DFT results

LaReCdH6 (F-43m); r2SCAN; E above hull 0.0 meV per atom; cohesive energy 3.29 eV atom⁻¹; density 7.70 g/cm^3; formation enthalpy with spin-orbit coupling -0.328 eV atom⁻¹
IrO₆Sr₂Zr (No. 14); r2SCAN; magnetisation μ0M 0.089 T; spin polarization ratio at the Fermi level -100 %
Hg3AsS4Cl (P63mc); r2SCAN; calculated slope of Eg versus the natural logarithm of volume 1.54 eV; calculated slope of the minimum direct gap vs. ln(V/V0) 0.29 eV
Al₂OY₄ (No. 139), same cell size and shape as Y₄In₂O; PBEsol; mean nearest-neighbour (NN) spacing 2.668 angstrom; mean distance between the aluminum site and the 9 closest atoms 3.222 angstrom